DFT results

Task: estimate the r2SCAN+rVV10 result for LiNbO3-type lithium metatantalate.
Answer: shear modulus G 95 GPa and Young's modulus of elasticity 233 GPa
In experiments on it, the shear modulus is 92.02 GPa (trigonal, 298 K, Hill average of measured adiabatic single-crystal elastic constants) and the Young's modulus is 200 GPa (approximate value).

Task: estimate the DFT (r2SCAN) result for La2Ir2Al3 (space group C2/m, monoclinic).
Answer: shear modulus G 42.1 GPa, Young's modulus of elasticity 111 GPa, Poisson ratio (ν) 0.32, ρ 8.42 g/cm³, bulk modulus under hydrostatic loading 102 GPa and AU 1.2

Q: What does DFT (r2SCAN) give for stannite-type CuZn2GaS4?
A: The shear modulus G is 37 GPa and the Young's modulus of elasticity is 97 GPa.

Q: What does DFT (r2SCAN) give for Mn2V3O8 (space group C2/m)?
A: The shear modulus G is 52 GPa and the Young's modulus of elasticity is 141 GPa.

Task: estimate the r2SCAN+rVV10 result for AgMg2AlS4 (space group I-42m).
Answer: shear modulus G 21 GPa and Young's modulus of elasticity 56 GPa

Task: estimate the DFT (r2SCAN) result for Mg2NbNi3Sb3 (space group Cc, monoclinic).
Answer: shear modulus G 70.9 GPa, Young's modulus of elasticity 175 GPa, Poisson ratio (ν) 0.24, ρ 6.98 g/cm³, bulk modulus under hydrostatic loading 111 GPa and AU 0.00

Task: estimate the DFT (PBEsol) result for ZrTiVMn3 (space group P63mc, hexagonal).
Answer: shear modulus G 44 GPa and Young's modulus of elasticity 124 GPa

Task: estimate the DFT (r2SCAN) result for K4Hf5O12 (space group P-3m1, trigonal).
Answer: shear modulus G 66 GPa and Young's modulus of elasticity 171 GPa

Q: What does DFT (r2SCAN) give for Ni4AlSi3 (space group P-6m2, hexagonal)?
A: The shear modulus G is 56 GPa and the Young's modulus of elasticity is 152 GPa.

Q: What does r2SCAN+rVV10 give for ordered Hg0.5Zn0.5SnSb2 (space group I-4, tetragonal)?
A: The shear modulus G is 23.3 GPa, the Young's modulus of elasticity is 60.2 GPa, the Poisson ratio (ν) is 0.29, the ρ is 6.30 g/cm³, the bulk modulus under hydrostatic loading is 47.9 GPa and the AU is 0.65.

Task: estimate the DFT (r2SCAN) result for Ag2ZnF4 (space group Pbam, orthorhombic).
Answer: shear modulus G 18.6 GPa, Young's modulus of elasticity 51.2 GPa, Poisson ratio (ν) 0.38, ρ 6.46 g/cm³, bulk modulus under hydrostatic loading 58.4 GPa and AU 1.0

Task: estimate the DFT (r2SCAN) result for Mg2Ag3Zn (space group Cmmm, orthorhombic).
Answer: shear modulus G 32.4 GPa, Young's modulus of elasticity 85.4 GPa, Poisson ratio (ν) 0.32, ρ 7.07 g/cm³, bulk modulus under hydrostatic loading 78.4 GPa and AU 3.0

Q: What does r2SCAN+rVV10 give for SnSe5 (space group C2/m)?
A: The shear modulus G is 18.2 GPa, the Young's modulus of elasticity is 46.2 GPa, the Poisson ratio (ν) is 0.27, the ρ is 5.61 g/cm³, the bulk modulus under hydrostatic loading is 27.3 GPa and the AU is 3.2.

Task: estimate the DFT (r2SCAN) result for Zr3Zn11 (space group Immm, orthorhombic).
Answer: shear modulus G 53.5 GPa, Young's modulus of elasticity 139 GPa, Poisson ratio (ν) 0.30, ρ 7.46 g/cm³, bulk modulus under hydrostatic loading 113 GPa and AU 2.8

Task: estimate the r2SCAN+rVV10 result for Ba9Cd4Sb8Te (space group Pbam, orthorhombic).
Answer: shear modulus G 19 GPa and Young's modulus of elasticity 48 GPa

Task: estimate the DFT (r2SCAN) result for CaGa5O8 (space group F-43m, cubic).
Answer: shear modulus G 39 GPa and Young's modulus of elasticity 109 GPa

Q: What does DFT (r2SCAN) give for TiRh2Ir (space group P4/mmm, tetragonal)?
A: The shear modulus G is 157 GPa, the Young's modulus of elasticity is 395 GPa, the Poisson ratio (ν) is 0.26, the ρ is 13.2 g/cm³, the bulk modulus under hydrostatic loading is 275 GPa and the AU is 0.53.

Task: estimate the DFT (r2SCAN) result for LaAgGa3 (space group I-4m2).
Answer: shear modulus G 45.3 GPa, Young's modulus of elasticity 115 GPa, Poisson ratio (ν) 0.27, ρ 7.41 g/cm³, bulk modulus under hydrostatic loading 81.4 GPa and AU 0.11

Task: estimate the DFT (r2SCAN) result for Mn2CoPo3 (space group P63/mmc, hexagonal).
Answer: shear modulus G 19 GPa and Young's modulus of elasticity 53 GPa

Task: estimate the DFT (r2SCAN) result for CuGa (space group C2/m).
Answer: shear modulus G 56.7 GPa, Young's modulus of elasticity 146 GPa, Poisson ratio (ν) 0.29, ρ 7.96 g/cm³, bulk modulus under hydrostatic loading 114 GPa and AU 0.20

Task: estimate the r2SCAN+rVV10 result for HoNiIn5 (space group P4/mmm, tetragonal).
Answer: shear modulus G 31 GPa and Young's modulus of elasticity 81 GPa

Q: What does DFT (r2SCAN) give for Zn2GaMoN4 (space group Pmn21, orthorhombic)?
A: The shear modulus G is 69 GPa and the Young's modulus of elasticity is 182 GPa.

Q: What does DFT (r2SCAN) give for PtGe (space group P63/mmc)?
A: The shear modulus G is 50.2 GPa, the Young's modulus of elasticity is 137 GPa, the Poisson ratio (ν) is 0.36, the ρ is 13 g/cm³, the bulk modulus under hydrostatic loading is 165 GPa and the AU is 1.4.

Q: What does DFT (r2SCAN) give for La3ONSe2 (space group C2/m, monoclinic)?
A: The shear modulus G is 26.9 GPa, the Young's modulus of elasticity is 68.4 GPa, the Poisson ratio (ν) is 0.27, the ρ is 5.91 g/cm³, the bulk modulus under hydrostatic loading is 34.4 GPa and the AU is 4.6.